Task: estimate the r2SCAN+U result for perovskite TbMnO<sub>3</sub>.
Answer: site moments without 4f moments (Mn) 3.34 μB

Task: estimate the r2SCAN+U result for monoclinic NdNiB<sub>5</sub>O<sub>10</sub> (P2<sub>1</sub>/c, monoclinic).
Answer: site moments without 4f moments (Ni) 1.73 μB